| crystal | space group | system | functional | remark | formation energy [eV/atom] |
|---|---|---|---|---|---|
| orthorhombic Hf1 Ru2 Se6 | No. 58 | - | r²SCAN+rVV10 | - | -0.59 |
| orthorhombic Ir1 Li5 Zn2 | No. 55 | - | r²SCAN | - | -0.18 |
| Sr4NiRh3O12 | Im-3m | - | r²SCAN+U | - | -1.88 |
| Sn2Ge8SeS5Te4 | Amm2 | - | r²SCAN | - | -0.11 |
| orthorhombic Mg2 Se4 Sn1 Zn1 | No. 25 | - | WC | - | -0.84 |
| tetragonal Fe1 Ga2 Pd1 | No. 123 | - | r²SCAN | - | -0.29 |
| BaYLiTe3 | P21/m | - | LDA | doubtful: it includes the strain energy of another functional's geometry | -1.48 |
| rhombohedral Ir1 Ni2 Sr1 | No. 160 | - | r²SCAN | - | -0.13 |
| hexagonal Ga5 Pd1 | No. 189 | - | LDA | - | -0.13 |
| hexagonal EuAu3(CN)6·3H2O | No. 193 | - | r²SCAN+rVV10 | - | -0.35 |
| monoclinic Mn3 Rh2 Se8 | No. 12 | - | r²SCAN | - | -0.61 |
| CsNaCd2As2 | P-3m1 | - | HSE | - | -0.44 |
| inyoite (CaB3O3(OH)5·4H2O) | - | - | RPBE | it relaxed far from the starting structure | -1.44 |
| triclinic Co1 O7 P2 Zn1 | No. 1 | - | r²SCAN | - | -2.08 |
| orthorhombic Be1 O2 Zn1 | No. 26 | - | r²SCAN | - | -2.25 |
| SrPdF4 | I4/mcm | - | r²SCAN+rVV10 | - | -2.86 |
| Cu2ZnGeSe4 | I-4 | - | OFR2 | - | -0.38 |
| brownmillerite Ca2FeGaO5 | - | - | r²SCAN+U | - | -2.60 |
| In2Sn2S5 | C2/m | - | r²SCAN+rVV10 | - | -0.59 |
| rhombohedral ordered ZnS0.2Te0.8 | No. 160 | - | rev-vdW-DF2 | doubtful: it includes the strain energy of another functional's geometry | -0.47 |
| orthorhombic Mo2 Ni1 Pt1 | No. 25 | 1/1 superlattice | LDA | doubtful: it includes the strain energy of another functional's geometry | -0.18 |
| tetragonal Ga2 Ir1 Pd1 | No. 123 | - | r²SCAN | - | -0.51 |
| trigonal Ga1 In2 N3 Ti9 | No. 164 | - | r²SCAN | - | -1.01 |
| rhombohedral zinc gallium telluride | No. 166 | - | r²SCAN+D3(BJ) | - | -0.34 |
| rhombohedral Ge6 In1 Te8 | No. 148 | two-dimensional structure, number of layers: 1 | rev-vdW-DF2 | - | 0.09 |
| NaSr7Ti4V4N16 | Cm | no spin | r²SCAN | - | -1.39 |
| ZrIrAl | Amm2 | - | r²SCAN | - | -0.90 |
| Ba2Ti2NF9 | P2 | - | r²SCANh | - | -3.76 |
| trigonal Br9 Ce1 Cs3 Na2 | No. 164 | - | r²SCAN+rVV10 | - | -1.91 |
| hexagonal C1 Nb4 P2 | No. 189 | - | r²SCAN | - | -0.92 |
| cubic Au3 B1 La1 | No. 221 | - | BLYP | - | -0.32 |
| hexagonal Hf6 Ni1 Te2 | No. 189 | - | r²SCAN | - | -0.50 |